Within r2SCAN+rVV10, Pd(001) on ScN(001) (rock salt structure) is found to have an interfacial distance of 2.25 Å.
Within HSE06, Ti-site In in amorphous SrTiO3 (remark: this method missed its lab check; a learned potential made the glass; only 2 of 6 sites gave a value) is found to have a trap level σ over sites (vertical transition -1 → 0, energies from Ev) of 0.00 eV and a trap level σ over sites (vertical transition -2 → -3, energies from Ev) of 0.20 eV.
YPt3/Ge(111) was studied in r2SCAN, where its specific interfacial energy equals -0.04 J/m^2.
Ti2In2O7 (space group C2/m) (at 300 K) was studied in r2SCAN, where its frequency at 50% cumulative lattice thermal conductivity equals 60 cm^-1 and its frequency at 90% cumulative lattice thermal conductivity equals 156 cm^-1.